DFT results

r²SCAN+rVV10 gives Mg3NTe2 (P4/nmm) a volume of the unit cell of 1556 Å³, a number of atoms in the cell of 72 and a volume per atom of 21.61 Å³.
PBEsol gives AlBNSb (Cm) a cell volume of 249.7 Å³, a number of formula units Z of 4 and a volume per atom of 15.61 Å³.
PBE gives In2GaAl3N6 (Cm) a unit cell volume of 299.0 Å³ and a number of atoms in the cell of 24.
r2SCAN predicts that Zr5GeTa2C2 (I4/mmm) has a conventional cell volume (20 atoms) of 359.7 Å³ and a volume per atom of 17.98 Å³.
r2SCAN gives SrMgAg2 (Pna2_1) a unit cell volume (16 atoms) of 396.5 Å³.
SevenNet-0 (machine-learned potential) predicts that B19 MoRh has a cell volume V of 59.49 Å³, a number of formula units Z of 2 and a volume per atom of 14.87 Å³.
r²SCAN+rVV10 gives FeCoB2 (P21/m) a unit cell volume (Z = 2) of 62.07 Å³ and a volume per atom of 7.759 Å³.
SevenNet-l3i5 (machine-learned potential) gives ordered PtSi0.25Ge0.75 (Pm) a conventional cell volume (8 atoms) of 132.6 Å³.